Simulation summary

BaMnAlF7 in #15 | r2SCAN+U | r.m.s. amplitude of vibration of aluminum parallel to the a axis at 298 K 0.088 Å | root mean square displacement (RMSD) of Al along the crystallographic b axis at 298 K 0.082 Å | root mean square atomic displacement (Al, ∥ c, 298 K) 0.083 Å | r.m.s. amplitude of vibration of fluorine parallel to the a axis at 298 K 0.124 Å | root mean square displacement (RMSD) of F along the crystallographic b axis at 298 K 0.116 Å | root mean square atomic displacement (F, ∥ c, 298 K) 0.118 Å
CuMnIn4S8 in R3m | DFT-r2SCAN | root mean square atomic displacement (S, ∥ c, 298 K) 0.097 Å | rms displacement of S perpendicular to c at 298 K 0.099 Å
cesium nickel chloride (CsNiCl3) in #194 | r2SCAN+U+rVV10 | root mean square atomic displacement (Cs, ∥ c, 298 K) 0.170 Å | rms displacement of Cs perpendicular to c at 298 K 0.139 Å | root mean square atomic displacement (Ni, ∥ c, 298 K) 0.107 Å | rms displacement of Ni perpendicular to c at 298 K 0.119 Å | root mean square atomic displacement (Cl, ∥ c, 298 K) 0.125 Å | rms displacement of Cl perpendicular to c at 298 K 0.129 Å
KNa2YSi6O15 in Imma | DFT-r2SCAN | r.m.s. amplitude of vibration of oxygen parallel to the a axis at 298 K 0.103 Å | root mean square displacement (RMSD) of O along the crystallographic b axis at 298 K 0.109 Å | root mean square atomic displacement (O, ∥ c, 298 K) 0.096 Å
Zn3ScAlO6 in #160 | DFT-r2SCAN | root mean square atomic displacement (O, ∥ c, 298 K) 0.072 Å | rms displacement of O perpendicular to c at 298 K 0.075 Å
Rb6AlSb3 in #11 | r2SCAN+rVV10 | r.m.s. amplitude of vibration of rubidium parallel to the a axis at 298 K 0.191 Å | root mean square displacement (RMSD) of Rb along the crystallographic b axis at 298 K 0.175 Å | root mean square atomic displacement (Rb, ∥ c, 298 K) 0.182 Å | r.m.s. amplitude of vibration of aluminum parallel to the a axis at 298 K 0.138 Å | root mean square displacement (RMSD) of Al along the crystallographic b axis at 298 K 0.129 Å | root mean square atomic displacement (Al, ∥ c, 298 K) 0.134 Å
YBiO3 in #62 | DFT-r2SCAN | r.m.s. amplitude of vibration of yttrium parallel to the a axis at 298 K 0.072 Å | root mean square displacement (RMSD) of Y along the crystallographic b axis at 298 K 0.069 Å | root mean square atomic displacement (Y, ∥ c, 298 K) 0.072 Å | r.m.s. amplitude of vibration of bismuth parallel to the a axis at 298 K 0.075 Å | root mean square displacement (RMSD) of Bi along the crystallographic b axis at 298 K 0.090 Å | root mean square atomic displacement (Bi, ∥ c, 298 K) 0.073 Å
pseudo-hollandite RbCr5Se8 | DFT-r2SCAN | r.m.s. amplitude of vibration of selenium parallel to the a axis at 298 K 0.086 Å | root mean square displacement (RMSD) of Se along the crystallographic b axis at 298 K 0.082 Å | root mean square atomic displacement (Se, ∥ c, 298 K) 0.089 Å
AgIn5Se4S4 in P-42m | r2SCAN+rVV10 | root mean square atomic displacement (S, ∥ c, 298 K) 0.121 Å | rms displacement of S perpendicular to c at 298 K 0.117 Å
CaTm2S4 in Pnma | DFT-r2SCAN | r.m.s. amplitude of vibration of calcium parallel to the a axis at 298 K 0.095 Å | root mean square displacement (RMSD) of Ca along the crystallographic b axis at 298 K 0.089 Å | root mean square atomic displacement (Ca, ∥ c, 298 K) 0.105 Å | r.m.s. amplitude of vibration of thulium parallel to the a axis at 298 K 0.081 Å | root mean square displacement (RMSD) of Tm along the crystallographic b axis at 298 K 0.075 Å | root mean square atomic displacement (Tm, ∥ c, 298 K) 0.092 Å
wurtzite copper(I) iodide in #186 | r2SCAN+rVV10 | root mean square atomic displacement (Cu, ∥ c, 298 K) 0.149 Å | rms displacement of Cu perpendicular to c at 298 K 0.157 Å | root mean square atomic displacement (I, ∥ c, 298 K) 0.118 Å | rms displacement of I perpendicular to c at 298 K 0.124 Å
Ag2HgGeTe3S in #8 | r2SCAN+rVV10 | r.m.s. amplitude of vibration of sulfur parallel to the a axis at 298 K 0.128 Å | root mean square displacement (RMSD) of S along the crystallographic b axis at 298 K 0.150 Å | root mean square atomic displacement (S, ∥ c, 298 K) 0.138 Å